First-principles data

- I6In2Zr [R-3, No. 148]: r²SCAN+rVV10 V/N 40.2 A^3/atom
- Co2ErZr [Fm-3m, No. 225], under biaxial strain of +3% in the (110) plane: MACE-MPA-0 (machine-learned potential) V/N 17.7 A^3/atom